DFT results

Ba8Pt5 [Amm2] | r2SCAN | volume 35.1 Å³ per atom
amorphous Hf86Ti14 oxide | r²SCAN+rVV10 (remark: a learned potential made the glass) | density 8.90 g/cm³
barium molybdate [#88], under 16 GPa pressure | GLLB-SC | hole mass (harmonic mean over directions) 2.655 m_e
CsAgPbF6 [#149], lattice fixed to that of CsNaPbF6 | HSE06+BSE | binding energy of the lowest direct exciton 1.895 eV | energy of the lowest bright exciton 1.342 eV
Ba7Te5Se [#63] | r²SCAN+rVV10 | states at Fermi level with spin-orbit coupling 0.30 per eV per atom
Fe2B [Fddd] | r2SCAN | mean Bader basin volume (Fe) 9.7 Å³ | mean Bader basin volume (B) 8.1 Å³
Ca2RhZrO6 [P21/c] | HSE06 | calculated band gap 1.41 eV
Au7Sb [#12], 121Sb Mössbauer spectroscopy | r2SCAN | isomer shift against InSb (Sb) -3.73 mm/s | quadrupole coupling (Sb) 2.55 mm/s | field gradient Vzz (Sb) -5.82 ×10²¹ V/m² | field gradient's asymmetry (Sb) 0.89
LiFePtO4 [#74] | HSE06 | calculated band gap 2.72 eV
ZnGaAsS [#160], V_Ga | r²SCAN with HSE06 band edges (remark: further charges may be stable) | transition level above valence band (+1/-1) 0.54 eV | transition level below conduction band (+1/-1) 1.38 eV | transition level above valence band (-1/-2) 0.79 eV | transition level below conduction band (-1/-2) 1.13 eV | transition level above valence band (-2/-3) 1.37 eV | transition level below conduction band (-2/-3) 0.55 eV
Hf3VAl2C2 [#156], Vac_V (q = 0), 32-atom supercell, elemental reference states | vdW-DF-cx (remark: doubtful: it includes the strain energy of another functional's geometry) | formation energy 3.92 eV
CdHg2Zn2Te5 [#160] | r²SCAN+D3(BJ)-ATM | calculated smallest direct gap 0.461 eV
VPd5 [I41/amd], double counting: fixed, bands: pbesol, kelvin: 600 | PBEsol+DMFT at 600 K with a fixed double counting | magnetic ions' share of the states at the poorer edge of the gap by DMFT, taken as 0 if there is no gap or a wide band sets it 0.00 %
NiTiF6 [#148] | r2SCAN (remark: the magnetic order is undecided) | largest atomic moment 1.73 μB | magnetisation 0.23 T | lead of parallel spins over the best other order -2 meV per magnetic atom
Lu3ScO6 [#148], Zr_Lu | r²SCAN with HSE06 band edges | unpaired electrons (charge +1) 0.00 | unpaired electrons (charge 0) 1 | unpaired electrons (charge -1) 0.00 | unpaired electrons (charge -2) 1
Cd2HgSeTe2 [#44] | r²SCAN-L | formation energy -0.42 eV per atom